Calculated properties

Formula	Symmetry	Case	Theory	Result
CdInPS	#160	-	HSE06 with spin-orbit coupling where it matters, averaged at 300 K, over all directions	direction-averaged hole mass from HSE06 0.52 m₀
BaNiO₆Ru	#5	-	r2SCAN+U	average Bader volume of Ba 25.1 Å³; average Bader volume of Ni 7.4 Å³; average Bader volume of Ru 9.2 Å³; average Bader volume of O 14.3 Å³
Ru3RhSn8	P422	+2% biaxial strain in the (100) plane	HSE06	wavenumber of the lowest-lying optical phonon at the Brillouin zone centre (negative if imaginary) 25.74 1/cm
O₃Y₂	#167	-	r2SCAN	EFG tensor eigenvalue Vzz for Y 5.33 ×10²¹ V/m²; quadrupole asymmetry parameter for yttrium 0.00; EFG tensor eigenvalue Vzz for O -0.79 ×10²¹ V/m²; quadrupole asymmetry parameter for oxygen 0.30; O NQCC (absolute value) 0.491 MHz; position of the highest-frequency peak in the oxygen NQR spectrum 0.145 MHz